Computed values

La2NiZn3 (space group Pmm2, orthorhombic)
functional: r2SCAN
distance to the convex hull: 34 meV atom⁻¹
E_coh: 3.17 eV atom⁻¹
Fermi-level density of states: 0.76 per eV per atom
unrenormalized Sommerfeld coefficient γ0: 10.68 mJ/(mol K²)
calculated density: 6.73 g cm⁻³

Sc4AuC2 (space group Cmcm, orthorhombic)
functional: r2SCAN
distance to the convex hull: 72 meV atom⁻¹
E_coh: 5.61 eV atom⁻¹
Fermi-level density of states: 0.50 per eV per atom
unrenormalized Sommerfeld coefficient γ0: 8.26 mJ/(mol K²)
calculated density: 5.72 g cm⁻³
heat of formation with spin-orbit effects included: -0.660 eV atom⁻¹

Pd2NiAl (space group I4/mmm, tetragonal)
functional: r2SCAN
distance to the convex hull: 77 meV atom⁻¹
E_coh: 4.66 eV atom⁻¹
Fermi-level density of states: 0.69 per eV per atom
unrenormalized Sommerfeld coefficient γ0: 6.52 mJ/(mol K²)
calculated density: 9.26 g cm⁻³

Ba2CaCu3O6 (space group P4/mmm, tetragonal)
functional: r2SCAN
distance to the convex hull: 26 meV atom⁻¹
E_coh: 4.79 eV atom⁻¹
Fermi-level density of states: 0.43 per eV per atom
unrenormalized Sommerfeld coefficient γ0: 12.4 mJ/(mol K²)
calculated density: 5.63 g cm⁻³

Y7Au2Se2 (space group Imm2, orthorhombic)
functional: r2SCAN
distance to the convex hull: 37 meV atom⁻¹
E_coh: 4.79 eV atom⁻¹
Fermi-level density of states: 0.56 per eV per atom
unrenormalized Sommerfeld coefficient γ0: 14.6 mJ/(mol K²)
calculated density: 6.73 g cm⁻³
heat of formation with spin-orbit effects included: -1.110 eV atom⁻¹

CuAu14Sb (space group Amm2, orthorhombic)
functional: r2SCAN
distance to the convex hull: 51 meV atom⁻¹
E_coh: 3.36 eV atom⁻¹
Fermi-level density of states: 0.33 per eV per atom
unrenormalized Sommerfeld coefficient γ0: 12.3 mJ/(mol K²)
calculated density: 17.32 g cm⁻³
heat of formation with spin-orbit effects included: 0.039 eV atom⁻¹

HfZrGa2 (space group I-4m2, tetragonal)
functional: r2SCAN
distance to the convex hull: 0.0 meV atom⁻¹
E_coh: 5.10 eV atom⁻¹
Fermi-level density of states: 0.43 per eV per atom
unrenormalized Sommerfeld coefficient γ0: 4.08 mJ/(mol K²)
calculated density: 9.03 g cm⁻³
heat of formation with spin-orbit effects included: -0.664 eV atom⁻¹

RhAu2Zn8 (space group C2/m, monoclinic)
functional: r2SCAN
distance to the convex hull: 65 meV atom⁻¹
E_coh: 2.38 eV atom⁻¹
Fermi-level density of states: 0.30 per eV per atom
unrenormalized Sommerfeld coefficient γ0: 7.8 mJ/(mol K²)
calculated density: 10.02 g cm⁻³
heat of formation with spin-orbit effects included: -0.200 eV atom⁻¹

PdPtAu6 (space group P4/mmm, tetragonal)
functional: r2SCAN
distance to the convex hull: 23 meV atom⁻¹
E_coh: 3.82 eV atom⁻¹
Fermi-level density of states: 0.37 per eV per atom
unrenormalized Sommerfeld coefficient γ0: 6.88 mJ/(mol K²)
calculated density: 18.26 g cm⁻³
heat of formation with spin-orbit effects included: -0.031 eV atom⁻¹

NbTe2 (space group Fmm2, orthorhombic)
functional: r2SCAN+rVV10
distance to the convex hull: 11 meV atom⁻¹
E_coh: 4.46 eV atom⁻¹
Fermi-level density of states: 0.38 per eV per atom
unrenormalized Sommerfeld coefficient γ0: 2.73 mJ/(mol K²)
calculated density: 6.86 g cm⁻³
heat of formation with spin-orbit effects included: -0.532 eV atom⁻¹
experimental value: NbTe2 (C2/m): Sommerfeld coefficient = 3 mJ/(mol K²); NbTe2 (hexagonal): density = 7.6 g/cm³ (298 K)

Th2CoAu (space group P21/m)
functional: r2SCAN
distance to the convex hull: 0.0 meV atom⁻¹
E_coh: 5.44 eV atom⁻¹
Fermi-level density of states: 0.70 per eV per atom
unrenormalized Sommerfeld coefficient γ0: 6.60 mJ/(mol K²)
calculated density: 12.58 g cm⁻³
heat of formation with spin-orbit effects included: -0.468 eV atom⁻¹

Ce4CNCl2 (space group P2/m, monoclinic)
functional: r2SCAN
distance to the convex hull: 0.0 meV atom⁻¹
E_coh: 5.40 eV atom⁻¹
Fermi-level density of states: 0.49 per eV per atom
unrenormalized Sommerfeld coefficient γ0: 9.28 mJ/(mol K²)
calculated density: 6.42 g cm⁻³

Hf2TiNi2Pd2As4 (space group Pm, monoclinic)
functional: r2SCAN
distance to the convex hull: 13 meV atom⁻¹
E_coh: 5.02 eV atom⁻¹
Fermi-level density of states: 0.16 per eV per atom
unrenormalized Sommerfeld coefficient γ0: 4.3 mJ/(mol K²)
calculated density: 9.46 g cm⁻³
heat of formation with spin-orbit effects included: -0.796 eV atom⁻¹

YPd3Zn2 (space group P63/mmc, hexagonal)
functional: r2SCAN
distance to the convex hull: 14 meV atom⁻¹
E_coh: 3.96 eV atom⁻¹
Fermi-level density of states: 0.45 per eV per atom
unrenormalized Sommerfeld coefficient γ0: 6.42 mJ/(mol K²)
calculated density: 8.84 g cm⁻³

ZrIr6Zn5 (space group Cmmm, orthorhombic)
functional: r2SCAN
distance to the convex hull: 71 meV atom⁻¹
E_coh: 5.03 eV atom⁻¹
Fermi-level density of states: 0.38 per eV per atom
unrenormalized Sommerfeld coefficient γ0: 10.7 mJ/(mol K²)
calculated density: 15.3 g cm⁻³
heat of formation with spin-orbit effects included: -0.362 eV atom⁻¹

Cs2Ce2CrSe6 (space group C2/m, monoclinic)
functional: r2SCAN+rVV10
distance to the convex hull: 82 meV atom⁻¹
E_coh: 4.35 eV atom⁻¹
Fermi-level density of states: 0.96 per eV per atom
unrenormalized Sommerfeld coefficient γ0: 25.0 mJ/(mol K²)
calculated density: 4.86 g cm⁻³

Li6PdH8 (space group Fm-3m)
functional: r2SCAN
distance to the convex hull: 61 meV atom⁻¹
E_coh: 2.51 eV atom⁻¹
Fermi-level density of states: 0.10 per eV per atom
unrenormalized Sommerfeld coefficient γ0: 3.5 mJ/(mol K²)
calculated density: 2.00 g cm⁻³

Hg4TeSeS2 (space group I-42m, tetragonal)
functional: r2SCAN+rVV10
distance to the convex hull: 45 meV atom⁻¹
E_coh: 1.97 eV atom⁻¹
Fermi-level density of states: 0.006 per eV per atom
unrenormalized Sommerfeld coefficient γ0: 0.120 mJ/(mol K²)
calculated density: 7.79 g cm⁻³
heat of formation with spin-orbit effects included: -0.192 eV atom⁻¹

Ni2FeS4 (space group Fd-3m)
functional: r2SCAN
distance to the convex hull: 0.0 meV atom⁻¹
E_coh: 4.20 eV atom⁻¹
Fermi-level density of states: 0.45 per eV per atom
unrenormalized Sommerfeld coefficient γ0: 7.49 mJ/(mol K²)
calculated density: 4.47 g cm⁻³
experimental value: density = 4.725 g/cm³ (violarite, spinel type, 298 K, X-ray diffraction)

PdCu2Zn (space group P4/mmm, tetragonal)
functional: r2SCAN
distance to the convex hull: 24 meV atom⁻¹
E_coh: 3.61 eV atom⁻¹
Fermi-level density of states: 0.20 per eV per atom
unrenormalized Sommerfeld coefficient γ0: 1.88 mJ/(mol K²)
calculated density: 9.72 g cm⁻³

Fe2Ni9Au (space group P4/mmm, tetragonal)
functional: r2SCAN
distance to the convex hull: 35 meV atom⁻¹
E_coh: 4.60 eV atom⁻¹
Fermi-level density of states: 0.65 per eV per atom
unrenormalized Sommerfeld coefficient γ0: 18.4 mJ/(mol K²)
calculated density: 10.23 g cm⁻³
heat of formation with spin-orbit effects included: -0.059 eV atom⁻¹

Ba2Au4Ge3Sb (space group P-4m2, tetragonal)
functional: r2SCAN
distance to the convex hull: 70 meV atom⁻¹
E_coh: 3.74 eV atom⁻¹
Fermi-level density of states: 0.46 per eV per atom
unrenormalized Sommerfeld coefficient γ0: 10.7 mJ/(mol K²)
calculated density: 9.78 g cm⁻³
heat of formation with spin-orbit effects included: -0.556 eV atom⁻¹

Ca2Au3Ge2 (space group C2/m, monoclinic)
functional: r2SCAN
distance to the convex hull: 116 meV atom⁻¹
E_coh: 3.75 eV atom⁻¹
Fermi-level density of states: 0.31 per eV per atom
unrenormalized Sommerfeld coefficient γ0: 5.04 mJ/(mol K²)
calculated density: 9.34 g cm⁻³
heat of formation with spin-orbit effects included: -0.585 eV atom⁻¹

CrNi2Ru (space group Pmmn, orthorhombic)
functional: r2SCAN
distance to the convex hull: 54 meV atom⁻¹
E_coh: 4.72 eV atom⁻¹
Fermi-level density of states: 1.00 per eV per atom
unrenormalized Sommerfeld coefficient γ0: 9.44 mJ/(mol K²)
calculated density: 9.54 g cm⁻³